compound & space group & case & method & average transverse strain [%] \\
\hline
Y5C & R-3m, #166 & -1.2% [1-100] uniaxial strain & DFT (r2SCAN) & 0.297 \\